calcium iron oxide CaFeO₄ in I4₁/a
functional: DFT-HSE06
unit cell volume (24 atoms): 297.7 Å³

Ba4HgCdSn2 in R-3m
functional: PET-MAD-S 1.6 (machine-learned potential)
unit cell volume (hexagonal axes): 904.7 Å³
number of formula units Z: 3

aluminum selenide Al₂Se₃ in R3
functional: PBE+D4
unit cell volume (hexagonal axes): 729.8 Å³
number of formula units Z: 6

Pd8Ga6SnGe in R3
functional: DFT-r2SCAN
unit cell volume (hexagonal axes): 736.2 Å³
number of formula units Z: 3
volume per atom: 15.34 Å³